DFT results

Ba₄Au₃Al [Pmm2] was studied in DFT-r2SCAN, where its shear modulus equals 11.0 GPa, its Young's modulus equals 29.2 GPa, its Poisson ratio equals 0.33, its density equals 6.95 g/cm³, its hydrostatic bulk modulus equals 27.3 GPa and its universal anisotropy index equals 0.42. NiIr7 [Fm-3m] was studied in DFT-r2SCAN, where its shear modulus equals 209 GPa and its Young's modulus equals 524 GPa. Ti₂RhAu [P4/mmm] was studied in DFT-r2SCAN, where its shear modulus equals 58.1 GPa, its Young's modulus equals 157 GPa, its Poisson ratio equals 0.35, its density equals 10.4 g/cm³, its hydrostatic bulk modulus equals 172 GPa and its universal anisotropy index equals 0.44. MgHgCd₂Se₄ [I4̄2m] was studied in r2SCAN+rVV10, where its shear modulus equals 15 GPa and its Young's modulus equals 40 GPa. KLiSn [I4/mmm] was studied in DFT-r2SCAN, where its shear modulus equals 11 GPa and its Young's modulus equals 27 GPa. Within DFT-r2SCAN, IrZnGe₂ [Cmcm] is found to have a shear modulus of 58.5 GPa, a Young's modulus of 154 GPa, a Poisson ratio of 0.32, a density of 10.4 g/cm³, a hydrostatic bulk modulus of 142 GPa and a universal anisotropy index of 0.84. ScCuIn₂ [I4/mmm] was studied in DFT-r2SCAN, where its shear modulus equals 43.8 GPa, its Young's modulus equals 111 GPa, its Poisson ratio equals 0.27, its density equals 7.24 g/cm³, its hydrostatic bulk modulus equals 80.8 GPa and its universal anisotropy index equals 0.23. Within DFT-r2SCAN, Mn₂WAl [Fm3̄m] is found to have a shear modulus of 80.0 GPa, a Young's modulus of 204 GPa, a Poisson ratio of 0.27, a density of 9.34 g/cm³, a hydrostatic bulk modulus of 150 GPa and a universal anisotropy index of 2.3. Within DFT-r2SCAN, CaNi₄Zn₈ [I4/mmm] is found to have a shear modulus of 47 GPa and a Young's modulus of 124 GPa. Within DFT-r2SCAN, Pt₂CuAu [R3̄m] is found to have a shear modulus of 57.2 GPa, a Young's modulus of 157 GPa, a Poisson ratio of 0.38, a density of 18 g/cm³, a hydrostatic bulk modulus of 210 GPa and a universal anisotropy index of 1.4. BaRh₂In₉ [P6/mmm] was studied in DFT-r2SCAN, where its shear modulus equals 32.9 GPa, its Young's modulus equals 84.3 GPa, its Poisson ratio equals 0.28, its density equals 7.73 g/cm³, its hydrostatic bulk modulus equals 63.0 GPa and its universal anisotropy index equals 0.14. Within DFT-r2SCAN, ZrSnTe [P4/nmm] is found to have a shear modulus of 58.1 GPa, a Young's modulus of 143 GPa, a Poisson ratio of 0.23, a density of 7.61 g/cm³, a hydrostatic bulk modulus of 88.3 GPa and a universal anisotropy index of 0.20. Experimentally, ZrSnTe (P4/nmm) has a density of 7.826 g/cm³ (tetragonal, calculated from X-ray cell). Y3Mg3Ag2Au [P-62m] was studied in DFT-r2SCAN, where its shear modulus equals 20.1 GPa, its Young's modulus equals 54.7 GPa, its Poisson ratio equals 0.36, its density equals 5.97 g/cm³, its hydrostatic bulk modulus equals 65.8 GPa and its universal anisotropy index equals 2.1. Within DFT-r2SCAN, elpasolite Cs₂NaLuF₆ is found to have a shear modulus of 21.5 GPa, a Young's modulus of 54.5 GPa, a Poisson ratio of 0.27, a density of 5.32 g/cm³, a hydrostatic bulk modulus of 39.2 GPa and a universal anisotropy index of 0.00. Within DFT-r2SCAN, Zr₈C₅ [R3̄m] is found to have a shear modulus of 102 GPa, a Young's modulus of 251 GPa, a Poisson ratio of 0.24, a density of 6.27 g/cm³, a hydrostatic bulk modulus of 159 GPa and a universal anisotropy index of 0.21.